Simulation summary

r²SCAN predicts that AlGe2N3 (Pca21) has a volume of the unit cell of 605.8 Å³ and a number of atoms in the cell of 48.

r²SCAN predicts that CuPd2S4 (copper palladium sulfide) (Cmmm, No. 65) has a volume of the unit cell of 493.6 Å³ and a number of atoms in the cell of 28.

rev-vdW-DF2 predicts that Sr2NbTiO6 (strontium niobium titanium oxide) (P4/mmm, No. 123) has a volume of the unit cell (10 atoms) of 127.8 Å³ and a volume per atom of 12.78 Å³.

r²SCAN+rVV10 predicts that C3H8N10O (P-1) has a volume of the unit cell of 384.6 Å³, a number of formula units Z of 2 and a volume per atom of 8.740 Å³.

PET-MAD-S 1.6 (machine-learned potential) predicts that ordered NbW0.75Mo0.25 (Pm, No. 6) has a volume of the unit cell (8 atoms) of 135.5 Å³ and a volume per atom of 16.94 Å³.

r²SCAN+rVV10 predicts that Si2Se (Cmcm, No. 63) has a volume of the unit cell of 274.1 Å³ and a number of atoms in the cell of 12.

r²SCAN gives SrW4O12 (strontium tungsten oxide) (Im-3m, No. 229) a volume of the unit cell of 453.6 Å³, a number of atoms in the cell of 34 and a volume per atom of 13.34 Å³.

PET-OMat-S (machine-learned potential) gives intermetallic Cr3Pt2Au3 (Cmmm, No. 65) (remark: not the ground state) a volume of the unit cell of 258.8 Å³ and a number of atoms in the cell of 16.

r²SCAN gives intermetallic Sc3MgRu2 (P4/mmm, No. 123) a volume of the unit cell of 113.4 Å³ and a number of atoms in the cell of 6.

SOGGA gives Mg3Cu4Al (I4/mmm) a volume of the unit cell (Z = 2) of 229.5 Å³.

GGA-PBE predicts that A-type Sc2O3 has a volume of the unit cell (Z = 1) of 56.12 Å³ and a volume per atom of 11.22 Å³.

r²SCAN gives Mo3Cu (Pm-3n) a volume of the unit cell of 117.2 Å³, a number of atoms in the cell of 8 and a volume per atom of 14.65 Å³.

MACE-MPA-0 (machine-learned potential) predicts that Mg2CdZn3Te6 (magnesium cadmium zinc telluride) (P3m1, No. 156) has a volume of the unit cell (12 atoms) of 391.0 Å³ and a volume per atom of 32.58 Å³.

r²SCAN+U predicts that Ba24ZnV7O40 (barium zinc vanadium oxide) (I-4m2, No. 119) has a volume of the unit cell of 2517 Å³, a number of formula units Z of 2 and a volume per atom of 17.48 Å³.

SevenNet-l3i5 (machine-learned potential) predicts that intermetallic SrScIr2Ga2 (P-3m1, No. 164) has a volume of the unit cell of 123.9 Å³ and a number of atoms in the cell of 6.

GGA-PBE gives intermetallic Ti2CuAl (P3m1, No. 156) a volume of the unit cell (4 atoms) of 62.64 Å³ and a volume per atom of 15.66 Å³.